DFT results

Task: estimate the r2SCAN+D3(BJ) result for GeP$_6$Pb$_3$Sn$_2$ in P31m.
Answer: conventional cell volume (12 atoms) 351.9 Å³

Q: What does r2SCAN+rVV10 give for lanthanum aluminum chromium sulfide (LaAlCrS$_4$) in I4/mcm?
A: The conventional cell volume (Z = 4) is 647.4 Å³ and the volume per atom is 23.12 Å³.

Q: What does DFT (r2SCAN) give for the Ta-Rh-Pt compound Ta$_4$Rh$_9$Pt$_7$ in Pmm2?
A: The unit cell volume is 297.0 Å³, the number of atoms in the cell is 20 and the volume per atom is 14.85 Å³.

Task: estimate the DFT-PBEsol result for the Ta-Nb-Sn compound TaNbSn in I4mm.
Answer: conventional cell volume 112.0 Å³ and number of formula units Z 2

Q: What does DFT (r2SCAN) give for magnesium chromate (MgCrO$_4$) in I4$_1$/amd?
A: The unit-cell volume (Z = 4) is 270.1 Å³.

Q: What does PET-OMAD-S (machine-learned potential) give for Sr2MgH6 in P-3m1?
A: The unit cell volume is 104.7 Å³ and the number of atoms in the cell is 9.

Q: What does r2SCAN+D3(BJ) give for europium(III) bromide (EuBr$_3$) in Cmcm?
A: The unit cell volume is 474.9 Å³ and the number of atoms in the cell is 16.

Q: What does DFT (LDA) give for In2AlGaS6 in R3?
A: The volume of the conventional unit cell (hexagonal axes, 30 atoms) is 579.1 Å³.

Q: What does DFT-PBEsol give for cadmium metatantalate (CdTa$_2$O$_6$) in C2/m?
A: The unit cell volume is 240.0 Å³ and the number of atoms in the cell is 18.

Q: What does DFT (LDA) give for BaAgCuSeS in C2/m?
A: The unit cell volume is 428.0 Å³ and the number of atoms in the cell is 20.

Task: estimate the DFT (r2SCAN) result for pseudocubic P$_4$Si$_3$ in P$\bar{4}$3m.
Answer: cell volume V (7 atoms) 131.3 Å³ and volume per atom 18.76 Å³

Q: What does SevenNet-0 (machine-learned potential) give for indium aluminum nitride (In$_2$AlN$_3$) in Cmc2$_1$?
A: The conventional cell volume (24 atoms) is 338.0 Å³ and the volume per atom is 14.08 Å³.

Task: estimate the DFT (r2SCAN) result for BiCa$_4$OP in I4mm.
Answer: conventional cell volume 341.5 Å³ and number of atoms in the cell 14

Q: What does r2SCAN+SOC give for the Y-Sc-Rh-Pd compound Y$_5$ScRh$_3$Pd$_3$ in Imm2?
A: The volume of the conventional unit cell is 481.9 Å³ and the number of formula units Z is 2.

Q: What does hybrid DFT (HSE06) give for AsGaSZn in R3m?
A: The volume of the conventional unit cell (hexagonal axes) is 258.8 Å³, the number of atoms in the cell is 12 and the volume per atom is 21.57 Å³.

Q: What does AM05 give for CoBiO3 in Pm-3m (remark: doubtful)?
A: The unit cell volume (5 atoms) is 53.50 Å³.